formula	space group	case	functional	remark	result
film of TiN(100) [Fm-3m] on ZnAl2O4(100) [Fd-3m]	-	-	r²SCAN+rVV10	-	shortest interfacial contact distance 1.83 angstrom; potential step due to the interface dipole -2.56 eV
KPbB5O9	No. 14	-	r²SCAN	-	B 2p orbital occupancy per atom 1.1; barycentre of the filled part of the B 2p band referenced to the valence band edge E_v -5.31 eV; O 2p orbital occupancy per atom 4.9; barycentre of the filled part of the O 2p band referenced to the valence band edge E_v -3.20 eV
Bi2Sn2Te2S3	No. 164	-	r²SCAN+rVV10	-	exfoliation energy 19.0 meV/Å²; E_exfoliation 32 meV/atom; monolayer ionization potential 5.04 eV
Ag2AuSiTe4	No. 121	-	r²SCAN+rVV10	-	mean net atomic charge of Ag from Bader analysis 0.12 e; mean net atomic charge of Au from Bader analysis -0.22 e; mean net atomic charge of Si from Bader analysis 0.81 e; mean net atomic charge of Te from Bader analysis -0.21 e
RbAgTeCl6	No. 149	-	r²SCAN	-	r2SCAN gap without SOC 2.74 eV
pre-perovskite PbTiO3	-	niobium substituting for titanium	r²SCAN with HSE06 band edges	-	zero-phonon line energy E_ZPL for capture of a hole by the defect with charge 0 3.18 eV; Franck–Condon shift for hole capture at charge 0 0.47 eV; ⟨ħω⟩ (h⁺ capture, initial q = 0) 88 meV; lower-bound estimate of the Huang–Rhys parameter S for hole trapping in charge state 0 5.3; classical hole capture barrier from the configuration coordinate diagram (initial charge 0) 3.93 eV; photoluminescence peak energy for radiative recombination of a valence-band hole with the defect in charge state 0 2.71 eV
Sc3Cu4Zn2	C2/m	-	r²SCAN	-	g(E_F) 0.59 per eV per atom
CsNaPtBi2	No. 63	-	r²SCAN+SOC	-	spin-orbit-induced spin splitting in the valence band 0.00 meV; spin-splitting coefficient α_VB 0.00 eV Å; conduction-band spin splitting 0.00 meV; linear spin-splitting coefficient of the conduction band 0.00 eV Å
LaInF6	No. 225	electrons in the conduction band	r²SCAN+SOC	-	Seebeck coefficient S at T = 300 K and doping concentration 1e+18 cm⁻³ -463 μV K⁻¹; Seebeck coefficient S at T = 300 K and doping concentration 1e+19 cm⁻³ -268 μV K⁻¹; Seebeck coefficient S at T = 300 K and doping concentration 1e+20 cm⁻³ -102 μV K⁻¹; Seebeck coefficient S at T = 300 K and doping concentration 1e+21 cm⁻³ -18 μV K⁻¹
KZrS2	No. 166	-	MS2	doubtful: it includes the strain energy of another functional's geometry	heat of formation -1.67 eV atom⁻¹
Bi3Se4	No. 65	-	r²SCAN+rVV10	-	spectral extent of optical hyperbolicity 0.17 eV; average interband ε₂ between 800 and 2500 nm 5.2
SrAuScSe3	No. 11	electrons in the conduction band	r²SCAN+SOC	The undoped crystal's own electrons and holes change the coefficient by 10 μV/K or more up to 10¹⁹ per cm³ at 300 K, up to 10²⁰ at 600 K and up to 10²⁰ at 900 K, and the second set's often at heavier doping and lower temperature too. Those values hang on the gap, and on giving electrons and holes the same relaxation time. r2SCAN usually makes a gap too narrow. HSE06 gives these bands a gap of 0.50 eV	maximum PF/τ at 300 K 4.0 ×10¹⁰ W/(m K² s); maximum PF/τ at 600 K 9.0 ×10¹⁰ W/(m K² s); maximum PF/τ at 900 K 12 ×10¹⁰ W/(m K² s)
Ca4GeP4	P42/nmc	P on Ge's site, in the growth that favours it most	r²SCAN with HSE06 band edges	further charges may be stable	formation energy (charge +1, Fermi level at VBM) 0.35 eV; formation energy (charge 0, Fermi level at VBM) 1.13 eV
Cr3FeP4	Pm	-	r²SCAN	-	elastic stiffness constant C44 79.5 GPa; elastic stiffness constant C55 149 GPa; elastic stiffness constant C66 130 GPa; elastic stiffness constant C15 3.2 GPa; elastic stiffness constant C25 -3.8 GPa; elastic stiffness constant C35 -0.7 GPa
Ti2PTe2	No. 165	-	r²SCAN+rVV10	-	density 5.58 g cm⁻³; decomposition energy (negative if stable) 8 meV/atom; energy of cohesion 4.71 eV atom⁻¹; density of states at the Fermi level 0.39 per eV per atom
Ba3In2O6	I4/mmm	(001) surface	r²SCAN+rVV10	-	specific surface energy 0.81 J/m²
MnP3O9	Cc	-	r²SCAN+U	-	E_above_hull 23 meV/atom; density 2.68 g cm⁻³
VCr2Ir5	No. 71	-	r²SCAN+SOC	-	m_L(V) with spins along the a direction -0.018 μB
ZrPtSSe3	No. 6	-	rVV10	-	average volume per atom 23.1 Å³/atom
CsCaPdF6	No. 74	-	r²SCAN	-	zz component of the Cs electric-field-gradient tensor in its principal axis system -0.63 ×10²¹ V/m²; asymmetry parameter of the electric field gradient at Cs 0.65; size of the Cs NMR quadrupolar coupling C_Q 0.052 MHz; highest Cs NQR frequency 0.011 MHz; zz component of the Ca electric-field-gradient tensor in its principal axis system -5.27 ×10²¹ V/m²; asymmetry parameter of the electric field gradient at Ca 0.47
Ti2RuO	No. 63	-	r²SCAN	-	magnetic moment per atom 0.00 μ_B/atom
La2PtCu3	No. 69	-	r²SCAN	-	g(E_F) 0.78 per eV per atom
Sc4PdGa3	No. 123	-	r²SCAN	-	average volume per atom 18.5 Å³/atom
Zr2ZnN	No. 63	(0 0 1)-oriented surface, 4.4 Å thick	HISS	-	theoretical VBM–CBM gap 0.00 eV
Co2Ni3Ag	No. 123	+0.75% isotropic strain within the (001) plane	r²SCAN	-	D(E) averaged from about 0.2 eV below to about 0.2 eV above E_F 0.812 states/eV per atom; spin polarization near the Fermi level -67.66 %; maximum local spin moment 2.059 μB; elastic strain energy 0.879 meV/atom; half-trace of the in-plane stress tensor (compression negative) 1.563 GPa
ScNi2Pd	No. 123	-	r²SCAN+SOC	-	MAE per unit volume -0.095 MJ/m³; spin magnetisation 0.12 T
Cs4TlBr5	No. 79	ε_biax = +1% in the (001) plane, all other strains zero	DD-r²SCANH+SOC	-	theoretical minimum direct band gap 6.103 eV
Mg3AsP	No. 156	temperature: 900, bands: hse06, carriers: electrons, doping: 19	r²SCAN's bands fitted to HSE06's (with spin-orbit coupling)	-	band gap used in the calculation (HSE06 with spin-orbit coupling) 1.67 eV
2H-MoS2	-	-	HSE06	-	theoretical VBM–CBM gap 1.47 eV
Sc2Pt2Al	No. 71	-	PET-OMat-S (machine-learned potential)	-	lowest Γ-point phonon frequency excluding acoustic modes (imaginary reported as negative) 90.64 cm^-1
Sr2Zn3InGa4	No. 115	-	r²SCAN	-	average Bader volume per Sr atom 19.3 Å³; average Bader volume per Zn atom 19.4 Å³; average Bader volume per In atom 24.3 Å³; average Bader volume per Ga atom 22.4 Å³
NbO2	P21/c	-	r²SCAN	-	strongest IR peak position 570 cm^-1; maximum IR mode intensity 1148 km/mol; IR intensity summed over all modes 4440 km/mol; maximum polar-mode LO frequency ω_LO 745 cm^-1